NiCo5O12 (P-1)
functional: r2SCAN+U+rVV10
valence-band hole effective mass at an angle of 5° to the reciprocal axis c*: 1.7 m_e
effective mass of holes in a direction inclined at 3° to [110]: 2.6 m_e
effective mass of holes in a direction inclined at 5° to [1−10]: 2.9 m_e

Cu2GeO3 (Cc)
functional: r2SCAN meta-GGA
bulk-to-shear modulus ratio: 3.42
v_l: 4.51 km/s
transverse wave speed c_T: 2.07 km/s
Debye-averaged speed of sound: 2.33 km/s
Debye temperature: 300 K
minimum lattice thermal conductivity: 0.90 W m⁻¹ K⁻¹

BeZn3O4 (I-42m)
functional: RPA@r2SCAN
formation energy: -2.0 eV atom⁻¹

Hf2Nb2C3 (001) (C2/m), 10.7 Å film
functional: HSE06 hybrid DFT
DOS within ~0.2 eV of E_F: 0.393 states/eV per atom

Rh2P (Fm-3m), (111) surface, ending in Rh over P
functional: r2SCAN meta-GGA
outward shift δz of outer Rh atoms with respect to mid-slab: -0.07 Å

KNbO3/La0.5Bi0.5Al0.25Sc0.75O3 heterojunction, (001) orientation, at the in-plane lattice constant of SrZr0.25Hf0.75O3
functional: a dielectric-dependent hybrid + SOC
valence band lineup (first layer measured from the second layer): -0.264 eV
computed band gap of the first layer: 2.707 eV
computed band gap of the second layer: 4.258 eV

Y2PtZn16 (R3m)
functional: r2SCAN meta-GGA
width of the hyperbolic region: 0.00 eV
average interband ε₂ between 800 and 2500 nm: 54

PdSe2O5 (C2/c), holes
functional: HSE06 + SOC
Seebeck coefficient at 300 K and a carrier concentration of 1e+18 cm⁻³: 721 μV/K
Seebeck coefficient at 300 K and a carrier concentration of 1e+19 cm⁻³: 523 μV/K
Seebeck coefficient at 300 K and a carrier concentration of 1e+20 cm⁻³: 325 μV/K
Seebeck coefficient at 300 K and a carrier concentration of 1e+21 cm⁻³: 128 μV/K

TiVWCo9 (R3m), -1.2% biaxial strain in the (11-20) plane
functional: r2SCAN meta-GGA
DOS within ~0.4 eV of E_F: 0.882 states/eV per atom
mean in-plane stress σ_∥ (positive = tensile): -6.660 GPa

MoN (Pm-3m)
functional: r2SCAN meta-GGA
calculated density: 7.98 g/cc
cohesive energy (E_coh): 5.65 eV atom⁻¹
N(E_F): 0.384 per eV per atom
experiment: MoN (phase not stated): density = 9180 kg/m³

Ti6CP2 (P-62m)
functional: r2SCAN meta-GGA
g(E_F): 0.42 per eV per atom

Gd2Pd2O5 (P4_2/m), at 600 K
functional: r2SCAN meta-GGA
ω at 50% κ_ph accumulation: 51 cm⁻¹
ω at 90% κ_ph accumulation: 191 cm⁻¹

α-dibismuth trimolybdenum dodecaoxide, O_i center, in the growth that favours it most
functional: r2SCAN with HSE06 band edges
remark: further charges may be stable
defect formation energy at mid-gap: 2.38 eV

SnMoS4 (P2/m)
functional: rVV10
lowest optical phonon frequency at Γ (imaginary shown as negative): -82.48 cm⁻¹

stannite CuMn2InSe4
functional: SevenNet-0 (machine-learned potential)
lowest optical phonon frequency at Γ (imaginary shown as negative): 47.38 cm⁻¹

zinc gallium selenide (P-42m), Zn_Ga center, in the growth that favours it most
functional: r2SCAN with HSE06 band edges
remark: further charges may be stable
formation energy (charge 0, Fermi level at VBM): 0.87 eV
formation energy (charge -1, Fermi level at VBM): 1.40 eV

LaIrSi (P4/nmm)
functional: r2SCAN meta-GGA
V_zz(La): -7.84 ×10²¹ V/m²
EFG asymmetry parameter η at the La site: 0.00
La quadrupolar coupling constant C_Q (absolute value): 39.1 MHz
highest-frequency La NQR line: 8.37 MHz
V_zz(Si): -0.198 ×10²¹ V/m²
EFG asymmetry parameter η at the Si site: 0.00

Y8PdGe3Te4 (R-3m)
functional: r2SCAN+rVV10
Re ε_r at 633 nm wavelength: 6.7
imaginary part of the dielectric constant at a wavelength of 633 nm: 11

type-B NiSi2(111)/Si(111) interface with N substituted for Si, 1.95×10¹⁴ per cm²
functional: r2SCAN meta-GGA
remark: another sort of site lies lower; an idealized interface; this method failed its lab check
Φ_Bn: 0.66 eV
hole Schottky barrier height: 0.12 eV

Mn6GeGa (Amm2)
functional: MS-PBEl
net spin moment: 1.4 Bohr magnetons per atom

La12Rh6Bi (Im-3)
functional: r2SCAN meta-GGA
V/N: 30 A^3/atom

HfTaN (P4/nmm)
functional: DFT (PBEsol)
calculated density: 14.93 g/cc
E_hull (compound itself excluded from the hull): 47 meV per atom
N(E_F): 0.49 per eV per atom

Hg2Ge2As3P (C2)
functional: r2SCAN+rVV10
formation energy: 0.0 eV atom⁻¹

La3O2F5 (Pnma)
functional: r2SCAN meta-GGA
V_zz(O): 0.67 ×10²¹ V/m²
EFG asymmetry parameter η at the O site: 0.85
O quadrupolar coupling constant C_Q (absolute value): 0.416 MHz
highest-frequency O NQR line: 0.113 MHz

BaZnGaSi2 (I-4m2)
functional: PET-MAD-S 1.6 (machine-learned potential)
lowest optical phonon frequency at Γ (imaginary shown as negative): 105.2 cm⁻¹

cubic CdSe(110) with a cubic InAs(110) overlayer, lattice match 2
functional: r2SCAN+rVV10 with HSE06 band edges
remark: this method missed its lab check
valence band lineup (film measured from the substrate): 0.89 eV
conduction band lineup (film measured from the substrate): -0.21 eV

NiGeO2 (130) (P2_1)
functional: r2SCAN+U
remark: may be polar
surface energy per unit area: 0.6 J/m^2

VCrGaN (Pnma)
functional: r2SCAN meta-GGA
calculated density: 6.63 g/cc
E_hull (compound itself excluded from the hull): 77 meV per atom
cohesive energy (E_coh): 4.61 eV atom⁻¹
N(E_F): 0.51 per eV per atom

Sr2RuO5 (C2/c)
functional: HSE06 hybrid DFT
V/N: 13 A^3/atom

bismuth pyrotitanate (Fd-3m)
functional: r2SCAN meta-GGA
elastic tensor component C11: 308 GPa
elastic tensor component C12: 131 GPa
elastic tensor component C44: 76.8 GPa

La3Mg3IrPd2 (P-62m)
functional: r2SCAN meta-GGA
g(E_F): 0.68 per eV per atom

Mg4ScNb3N8 (R-3m)
functional: r2SCAN meta-GGA
Nb quadrupolar coupling constant C_Q (absolute value): 22.8 MHz
highest-frequency Nb NQR line: 3.71 MHz